Task: estimate the DFT-r2SCAN result for ReOs (No. 51).
Answer: V/N 14.3 A^3/atom